Calculated properties

formula	space group	method	result
SrPd2GeP	#107	PBEsol	cell volume V (Z = 2) 182.7 Å³; volume per atom 18.27 Å³
TiAgAl5	#8	PBEsol	cell volume V 228.5 Å³; number of formula units Z 2
VWRhAu	#47	HSE06	cell volume V 58.31 Å³; number of atoms in the cell 4; volume per atom 14.58 Å³
TaRhCo2	#123	PBEsol	cell volume V (Z = 1) 50.04 Å³
MgSc2S3	#139	r2SCAN	cell volume V 212.0 Å³; number of formula units Z 2
C11b tungsten disilicide	-	revTPSS	cell volume V (6 atoms) 79.68 Å³
strontium chloride	#136	PBE	cell volume V 205.9 Å³; number of formula units Z 2
AgHg2GaS4	#121	HSE06	cell volume V 381.4 Å³; number of atoms in the cell 16; volume per atom 23.84 Å³
Ba6Au3AsP2	Immm	SOGGA11	cell volume V 761.7 Å³; number of atoms in the cell 24
copper(I) hexafluorophosphate	#225	PBEsol	cell volume V 447.0 Å³; number of formula units Z 4
CsCu2AuTe2	#12	r²SCAN+rVV10	cell volume V 638.6 Å³; number of formula units Z 4
ScTi2N3	Immm	PBEsol	cell volume V 117.7 Å³; number of formula units Z 2; volume per atom 9.810 Å³
V3W2	#139	r²SCAN-L	cell volume V 143.7 Å³; number of atoms in the cell 10
nickel	-	PBE	cell volume V (4 atoms) 43.53 Å³
Ag2PNS4	#8	LDA	cell volume V 283.0 Å³; number of atoms in the cell 16; volume per atom 17.69 Å³
CaAl2Ge2	#164	PBEsol	cell volume V (Z = 1) 105.7 Å³
In3Al4P4As3	#160	HSE06	cell volume V (hexagonal axes, 42 atoms) 995.1 Å³
Ti3Mo3Al2	R32	PBEsol	cell volume V (hexagonal axes, Z = 3) 368.7 Å³
Ca2PtH5	#65	r2SCAN	cell volume V 364.5 Å³; number of formula units Z 4; volume per atom 11.39 Å³
B2 CuZn	-	PBE	cell volume V 25.90 Å³; number of atoms in the cell 2
Zr2NbFe5B2	#127	r2SCAN	cell volume V 237.0 Å³; number of atoms in the cell 20
Tc3Si	#12	PBEsol	cell volume V 425.6 Å³; number of formula units Z 8; volume per atom 13.30 Å³
SrSbO2I	#63	r2SCAN	cell volume V 447.4 Å³; number of atoms in the cell 20
Bi2MnPtO8	#65	r2SCAN	cell volume V 299.0 Å³; number of formula units Z 2
ZnTiN2	I-42d	r2SCAN	cell volume V 191.2 Å³; number of atoms in the cell 16
K2HgSn	#63	PBE	cell volume V (Z = 4) 624.8 Å³
antifluorite rubidium oxide	-	r2SCAN	cell volume V (12 atoms) 307.4 Å³; volume per atom 25.62 Å³
Hf3S4Se2	P-3m1	PBE+D3(BJ)	cell volume V (Z = 1) 202.5 Å³
Ga4AlAsSb4	#160	r2SCAN	cell volume V (hexagonal axes, 30 atoms) 833.0 Å³
InGaAlN3	P3m1	LDA	cell volume V 73.06 Å³; number of atoms in the cell 6
GaAlAs2	#156	r²SCAN+D3(BJ)-ATM	cell volume V 270.8 Å³; number of formula units Z 3
Mg5CdO6	#12	MACE-MPA-0 (machine-learned potential)	cell volume V (24 atoms) 248.4 Å³; volume per atom 10.35 Å³